BrHgI3K2 in Ama2 by r²SCAN+rVV10 → average volume of potassium atoms by Bader partitioning 22.7 Å3, average volume of mercury atoms by Bader partitioning 26.3 Å3, average volume of iodine atoms by Bader partitioning 51.9 Å3, average volume of bromine atoms by Bader partitioning 39.8 Å3
BiCu2O2S2Y in P4mm by DFT-r2SCAN (remark: signs depend on the cell's orientation) → second harmonic generation (SHG) coefficient d31 45.4 pm/V, second harmonic generation (SHG) coefficient d33 -41.6 pm/V
Cl2H8N2O2Pt in P2_1/m by r²SCAN+rVV10 → number of 2p electrons per oxygen atom in filled states 4.9, occupied O 2p band center relative to the valence band maximum -3.21 eV, number of 3p electrons per chlorine atom in filled states 5.5, occupied Cl 3p band center relative to the valence band maximum -2.03 eV
Al5Mn2Sc in I4/mmm by DFT-HSE06 → DOS near E_F (about ±0.4 eV) 0.306 states/eV per atom, spin polarisation in the vicinity of the Fermi level -25.87 %, maximum local spin moment 3.675 μ_B
C3H16Cd2N2O14S3 in P-1 by r²SCAN+rVV10 shifted to the HSE06 gap → threshold energy for direct absorption of 1 per micrometer 7.03 eV, calculated blueshift of the absorption onset from the bandgap 0.80 eV, threshold energy for direct absorption of 10 per micrometer 7.97 eV, α_dir(589 nm) 0.00 per μm, theoretical maximum power conversion efficiency of a 0.5 μm thick solar cell from direct absorption 0.0 %
Hf6O in P-31m by DFT-PBEsol → lowest optical phonon frequency at Γ (imaginary shown as negative) 83.85 1/cm
antiperovskite Co3InN by DFT-r2SCAN → lowest optical phonon frequency at Γ (imaginary shown as negative) 164.9 1/cm
K2Ru(SO4)2·6H2O in P2_1/c by DFT-r2SCAN → electron effective mass 1.50 m_0
Ga3NiRu2Zr3 in P-62m by DFT-r2SCAN → imaginary dielectric function ε_2 (interband only) at 0.5 eV 63, imaginary dielectric function ε_2 (interband only) at 0.75 eV 43, imaginary dielectric function ε_2 (interband only) at 1 eV 29, imaginary dielectric function ε_2 (interband only) at 1.25 eV 27, imaginary dielectric function ε_2 (interband only) at 1.5 eV 34, imaginary dielectric function ε_2 (interband only) at 2 eV 22
TlGaHfBr6 in P-31c by r²SCAN+rVV10 → electric field gradient V_zz at Hf -0.04 ×10²¹ V/m², EFG asymmetry (Hf) 0.00, magnitude of the Hf quadrupole coupling constant 3.26 MHz, highest Hf NQR frequency 0.698 MHz, electric field gradient V_zz at Br 13.2 ×10²¹ V/m², EFG asymmetry (Br) 0.85
IrRu/HfO2 stack by DFT-r2SCAN (remark: a learned potential made the glass) → separated-electrode WF 4.673 eV, unrelaxed W_sep 2.113 J m⁻²
P63mc CdSe(11-20) on P21 HfZrO4(001) [ferroelectric hafnia (100)] by r²SCAN+rVV10 with HSE06 band edges → valence band discontinuity ΔE_v (positive if higher in CdSe) 2.24 eV, conduction band discontinuity ΔE_c (positive if higher in CdSe) -2.02 eV